Calculated properties

r²SCAN predicts that Ti$_{3}$Mn intermetallic (Immm) has a cell volume V of 121.2 Å³ and a number of atoms in the cell of 8.
r²SCAN gives the lanthanum holmium sulfide LaHo$_{3}$S$_{6}$ (P2$_{1}$/m) a cell volume V (Z = 2) of 474.6 Å³.
r2SCAN+U predicts that TlFe$_{3}$(CO$_{3}$)$_{4}$ (C2) has a cell volume V (Z = 2) of 444.4 Å³.
r2SCAN+U gives the barium nickel iridium oxide Ba$_{2}$NiIrO$_{6}$ (P3m1) a cell volume V (80 atoms) of 1070 Å³ and a volume per atom of 13.38 Å³.
r2SCAN+rVV10 gives Ni$_{2}$CuSn intermetallic (F$\bar{4}$3m) a cell volume V (Z = 4) of 206.8 Å³.
r²SCAN predicts that the scandium oxide ScO$_{3}$ (Cmcm) has a cell volume V of 157.7 Å³, a number of formula units Z of 4 and a volume per atom of 9.856 Å³.
r²SCAN gives RhPt$_{2}$Cu intermetallic (R$\bar{3}$m) a cell volume V (hexagonal axes, 12 atoms) of 169.2 Å³ and a volume per atom of 14.10 Å³.
GGA-PBEsol predicts that C49 HfSi2 (Cmcm) has a cell volume V of 190.9 Å³ and a number of formula units Z of 4.
MACE-MPA-0+D3(BJ) (machine-learned potential) predicts that the magnesium mercury zinc oxide Mg$_{2}$HgZn$_{3}$O$_{6}$ (C2) has a cell volume V of 308.3 Å³ and a number of atoms in the cell of 24.
revTPSS gives Ca2CuO3 (Immm) a cell volume V of 149.5 Å³, a number of atoms in the cell of 12 and a volume per atom of 12.46 Å³.
r²SCAN gives the titanium tantalum carbide Ti$_{2}$TaC$_{3}$ (P6$_{3}$/mmc) a cell volume V of 125.5 Å³, a number of formula units Z of 2 and a volume per atom of 10.46 Å³.
GGA-PBEsol predicts that YAu4Mg2 (I4/mmm) has a cell volume V (Z = 2) of 265.0 Å³.
r²SCAN predicts that Ni2Cu7 (Immm) has a cell volume V (18 atoms) of 201.1 Å³ and a volume per atom of 11.17 Å³.
PET-OMat-S (machine-learned potential) predicts that Ag$_{2}$In$_{3}$ intermetallic (P$\bar{3}$m1) has a cell volume V (5 atoms) of 119.9 Å³ and a volume per atom of 23.99 Å³.
GGA-PBEsol predicts that In$_{2}$BNAs$_{2}$ (Imm2) has a cell volume V (Z = 2) of 225.5 Å³.
r2SCAN+D3(BJ) gives ordered HfS$_{1.2}$Te$_{0.8}$ (P3m1) a cell volume V of 381.9 Å³ and a number of atoms in the cell of 15.
MACE-MPA-0 (machine-learned potential) gives KCN$_{5}$O$_{2}$ (P2$_{1}$/c) (remark: doubtful: it relaxed to a cell whose proportions differ from the given one's by over 8%) a cell volume V (36 atoms) of 589.4 Å³.
GGA-PBE predicts that the silver tungsten oxide AgWO$_{3}$ (Pm$\bar{3}$m) has a cell volume V (Z = 1) of 60.12 Å³ and a volume per atom of 12.02 Å³.
r²SCAN gives the lead thorium oxide PbTh$_{2}$O$_{2}$ (P$\bar{3}$m1) a cell volume V of 110.3 Å³ and a number of atoms in the cell of 5.
HSE predicts that SrZnAsH (P3m1) has a cell volume V (4 atoms) of 74.88 Å³.
GGA-PBE gives Hf3Pt (P63/mmc) a cell volume V (Z = 2) of 159.4 Å³ and a volume per atom of 19.92 Å³.
r2SCAN+rVV10 gives TlAcSeS (R3m) a cell volume V (hexagonal axes, 12 atoms) of 387.6 Å³.
r²SCAN predicts that Mn$_{2}$Pd$_{5}$Cu intermetallic (I4/mmm) has a cell volume V of 230.9 Å³, a number of formula units Z of 2 and a volume per atom of 14.43 Å³.
GGA-PBEsol gives the titanium niobium sulfide Ti$_{7}$NbS$_{8}$ (P$\bar{6}$m2) a cell volume V of 230.9 Å³ and a number of atoms in the cell of 16.